Simulation summary

Task: estimate the PBEsol result for orthorhombic CdMg$_3$O$_4$ [#65].
Answer: unit cell volume 166.0 Å³ and number of formula units Z 2